First-principles data

| Crystal | Symmetry | Case | Method | net spin magnetic moment per cell [Bohr magnetons] | Maximum local spin moment [Bohr magnetons] |
|---|---|---|---|---|---|
| TlFeF6 | R-3 | neutral F_i defect, 32-atom supercell | r²SCAN | 19 | 4.263 |